DFT results

formula; symmetry; case; theory; volume [Å³/atom]
Y₈As₃PS₄; R3̄m; -; DFT-r2SCAN; 22.7
Ca2GaNbO6; P21/c; -; DFT-r2SCAN; 11.5
Fe₂Co₃Sb; P3̄m1; -; DFT-r2SCAN; 12.8
LuMg₂Cr₃S₈; R3̄m; -; DFT-r2SCAN; 19.9
NiLiAs; F4̄3m; -; DFT-HSE06; 13.8
Zr4AuSnC2; P-6m2; -; r2SCAN+D3(BJ)+SOC; 17.3
SrCaCu(PO₄)₂; P1̄; -; DFT-r2SCAN; 12.5
ZrFe2Co6Al3; Immm; -; DFT-r2SCAN; 12.2
Sc2InAl2N5; R3m; -; DFT-r2SCAN; 10.4
PtSeO₄; Cmcm; at 7.5 GPa; DFT-HSE06; 11.1
NdInOSe₂; P4/nmm; -; DFT-HSE06; 22.2
SrAgTeF; P4/nmm; -; r2SCAN+rVV10; 22.3